{"formula": "C5H10N2S2", "sg": "C2/c, no. 15", "xc": "rVV10", "conventional cell volume (76 atoms) [Å³]": 677.5, "volume per atom [Å³]": 8.915}